Calculated properties

With r2SCAN, we obtain for Y₈CoIn₃ [P6₃mc] an average volume per atom of 27.5 A^3/atom.
With r2SCAN, we obtain for GaGe₄As [P3m1] an average volume per atom of 22.9 A^3/atom.
Calculations on Mg₃MoO₆ [R3] with r2SCAN yield an average volume per atom of 10.5 A^3/atom.
With r2SCAN, we obtain for ErTiSi [P4/nmm] (remark: doubtful) an average volume per atom of 20.6 A^3/atom.
Calculations on Mg₄ZnSe₅ [R3m] with PBEsol yield an average volume per atom of 25.4 A^3/atom.
Calculations on HfTi₃N₄ [Pm3̄m] with r2SCAN yield an average volume per atom of 10.1 A^3/atom.
Calculations on NbPt₄ [I4/m] with HSE06 yield an average volume per atom of 15.4 A^3/atom.
With r2SCAN, we obtain for InAl₂S₄ [Fd3̄m] an average volume per atom of 20.4 A^3/atom.